r2SCAN+U, harmonic predicts that double perovskite strontium magnesium molybdate (Sr2MgMoO6) (space group I4/m) (element: Sr) has a ratio of the lowest phonon gap's upper edge to its lower (1 if there is no gap) by r2SCAN+U of 1.02, a zero-point energy by r2SCAN+U of 62.1 meV per atom, a vibrational entropy at 298 K by r2SCAN+U of 216 J/(mol K), a mean frequency of Sr's vibrations by r2SCAN+U of 124 cm⁻¹, a mean force constant of Sr by r2SCAN+U of 98 N/m and a root-mean-square displacement of Sr along one axis at 0 K by r2SCAN+U of 0.0422 Å.
r2SCAN meta-GGA predicts that Au5Ga4 (space group I4/m) has an energy above hull of 115 meV/atom, a cohesive energy of 3.25 eV/atom, a states at Fermi level of 0.32 per eV per atom, an unenhanced Sommerfeld coefficient of 6.93 mJ/(mol K²), a density of 11.38 g/cm³ and a formation energy with spin-orbit coupling of -0.097 eV/atom.
PBEsol+DMFT predicts that Ga4Zr4TiHf (space group P4/m) has an electronic heat capacity coefficient γ of 41.60 mJ/(mol K²).
r2SCAN meta-GGA predicts that ScNi2In2 (space group P4/nmm) has an energy above hull of 239 meV/atom, a cohesive energy of 3.81 eV/atom, a states at Fermi level of 0.56 per eV per atom, an unenhanced Sommerfeld coefficient of 6.65 mJ/(mol K²) and a density of 7.19 g/cm³.
r2SCAN meta-GGA gives Gd4CeP5 (space group C2/m) an energy above hull of 0.0 meV/atom, a cohesive energy of 5.49 eV/atom, a states at Fermi level of 0.48 per eV per atom, an unenhanced Sommerfeld coefficient of 11.3 mJ/(mol K²) and a density of 6.38 g/cm³.
PET-OMat, harmonic, at constant volume, on a structure that the potential relaxed and DFT didn't predicts that FeF3 (space group P6322) has a harmonic heat capacity at 298 K by a learned potential of 83.6 J/(mol K). Measurements on FeF3 (D0_12, R-3c) find a heat capacity of 91 J/(mol K) (298 K).
PBEsol+DMFT predicts that Fe3VZr2 (space group R-3m) (pressurized to 4 GPa) has an electronic heat capacity coefficient γ of 46.302 mJ/(mol K²).
r2SCAN meta-GGA predicts that Ti8Ir2Ga (space group C2/m) has an energy above hull of 57 meV/atom, a cohesive energy of 5.48 eV/atom, a states at Fermi level of 0.65 per eV per atom, an unenhanced Sommerfeld coefficient of 16.8 mJ/(mol K²), a density of 7.97 g/cm³ and a formation energy with spin-orbit coupling of -0.514 eV/atom.